DFT (r2SCAN) predicts that ZnGa6Sn (P-1, #2) has a bulk resistivity times mean free path along the axis where the product is largest of 10.3 ×10⁻¹⁶ Ω m².
r2SCAN+rVV10 gives C5H6AgNO3 (P2_1/c, #14) an elastic constant C44 of 7.3 GPa, an elastic constant C55 of 16.5 GPa, an elastic constant C66 of 11.8 GPa, an elastic constant C15 of 11.9 GPa, an elastic constant C25 of 2.2 GPa and an elastic constant C35 of 7.9 GPa.
DFT (r2SCAN) gives ordered PbS0.6Se0.4 (C2/m, #12) a formation energy of -0.68 eV per atom.
DFT (r2SCAN) predicts that Y on top of AlGaAs2(001) has an interfacial energy per unit area (γ_int) of -3.13 J/m^2.
DFT (r2SCAN) gives BaWF8 (P-42m, #111) a formation energy of -3.29 eV per atom.
DFT (r2SCAN) gives Ca2OsIO6 (C2/m) a net spin moment of 0.00 Bohr magnetons per atom.
r2SCAN with spin–orbit coupling predicts that electron carriers in K2Sn2O3 (I2_13, #199) has a thermoelectric power (TEP) at 300 K with doping of 1e+18 per cubic centimetre of -507 μV K⁻¹, a thermoelectric power (TEP) at 300 K with doping of 1e+19 per cubic centimetre of -310 μV K⁻¹, a thermoelectric power (TEP) at 300 K with doping of 1e+20 per cubic centimetre of -132 μV K⁻¹ and a thermoelectric power (TEP) at 300 K with doping of 1e+21 per cubic centimetre of -62 μV K⁻¹.
DFT (r2SCAN) predicts that RbHgBiBr3Cl3 (P1, #1) has a ρ_calc of 4.204 g/cm3, an average distance from each atom to its closest neighbor of 2.726 Å, a unit-cell parameter a of 7.144 Å, a cell length b of 7.254 Å, a cell length c of 7.330 Å and an average distance from Br to its 2 nearest neighbors of 2.833 Å.
DFT (r2SCAN) predicts that Co2RhPd (P4/mmm, #123) has an imaginary part of the interband dielectric function at 3 eV of 13 and an imaginary part of the interband dielectric function at 5 eV of 5.1.
DFT (r2SCAN) gives Y2MgPt2 (P4/mbm, #127) a per-atom electron population of the occupied Y(4d) states of 2.1, a DOS-weighted average of E − E_F over occupied Y 4d states of -2.81 eV, a per-atom electron population of the occupied Pt(5d) states of 9.1 and a DOS-weighted average of E − E_F over occupied Pt 5d states of -3.53 eV.
r2SCAN+rVV10 predicts that In2Te3 (P6_1, #169) has an in-plane (ab) electron effective mass of 0.53 m_0 and a m_e* along c of 1.7 m_0. In experiments on In2Te3 (α, F-43m), the electron mass is 0.7 m_e (density-of-states). In experiments on In2Te3 (α, cubic, F-43m), the electron mass is 0.7 m_e.
DFT (r2SCAN) gives Pt5GeSb (P4/mmm, #123) a reflectivity at 450 nm of 64 %, a reflectivity at 550 nm of 61 %, a reflectivity at 633 nm of 61 % and a reflectivity at 650 nm of 61 %.
DFT (r2SCAN) predicts that Ti4NbC3N2 (R3m, #160) has a mean atomic volume of 10.1 A^3/atom.
DFT (r2SCAN) gives Hf3Sn (I4/mmm) a formation energy of -0.27 eV per atom.
r2SCAN with spin–orbit coupling predicts that Li3PrSb2 (P-3m1, #164) (remark: The undoped crystal's own electrons and holes change the coefficient by 10 μV/K or more up to 10¹⁹ per cm³ at 300 K, up to 10²⁰ at 600 K and up to 10²⁰ at 900 K, and the second set's often at heavier doping and lower temperature too. Those values, of which some even have their sign reversed, hang on the overlap, and on giving electrons and holes the same relaxation time. r2SCAN can close a real gap. In the DFT code and without spin-orbit coupling, HSE06 gives these bands a gap of 0.07 eV) has a ratio of electrical conductivity to relaxation time at 300 K without doping of 6.7 ×10¹⁸ per Ω m s, a ratio of electrical conductivity to relaxation time at 600 K without doping of 9.6 ×10¹⁸ per Ω m s and a ratio of electrical conductivity to relaxation time at 900 K without doping of 14 ×10¹⁸ per Ω m s.
r2SCAN shifted to the HSE06 gap predicts that SrRuIrO6 (P312) has a calculated onset energy in excess of the band gap E_g of 0.14 eV, a direct absorption edge (α = 10 μm⁻¹) of 2.04 eV, a direct optical absorption coefficient α at λ = 589 nm of 21 per μm and a photovoltaic efficiency limit of a 0.5 μm film from direct optical transitions of 24.5 %.
a photovoltaic cell's simulation (drift-diffusion, with HSE06's gap and AMSET on r2SCAN's bands) predicts that zinc blende Ge0.5Si0.5 has a PCE under the lamp of 0 %, a FF (lamp illumination) of 30 %, a short-circuit photocurrent normalised to incident optical power from the lamp of 17 mA/W and an open-circuit photovoltage under lamp light of 0.04 V.
r2SCAN+rVV10 gives MnAg2SnTe4 (I-42m, #121) a net spin moment of 0.62 Bohr magnetons per atom.
r2SCAN+rVV10 with HSE06 band edges gives a Se-site vacancy in RbAuSe (Cmcm, #63) a (0/2-) level relative to the valence band maximum of 2.52 eV and a (0/2-) level's depth below the conduction band minimum of 0.14 eV.
DFT (r2SCAN) gives Y2Ru3Ga5 (Ibam, #72) an Y 4d PDOS at E_F (states/eV/Y atom) of 0.62, a Ru 4d PDOS at E_F (states/eV/Ru atom) of 0.81, a Ga 4s PDOS at E_F (states/eV/Ga atom) of 0.035 and a Ga 4p PDOS at E_F (states/eV/Ga atom) of 0.33.
DFT (r2SCAN) gives MoMn2P12 (C2/c) a net spin moment of 0.00 Bohr magnetons per atom.
PBEsol+DMFT gives Sr2CoAuO (P4/mmm, #123) a highest long-lived on-site d-electron moment in the paramagnetic (PM) phase of 1.183 Bohr magnetons and an instantaneous d-shell moment (maximum over sites) of 1.553 Bohr magnetons.
DFT (r2SCAN) predicts that RbCdPO4 (P2_1/m, #11) has a Rb phonon band center of 82 cm^-1, a Cd phonon band center of 121 cm^-1, a P phonon band center of 618 cm^-1 and an O phonon band center of 471 cm^-1.
hybrid DFT (HSE06) gives ordered Cs0.5Li0.5Cl (C2/c, #15) a calculated VBM–CBM gap of 6.67 eV.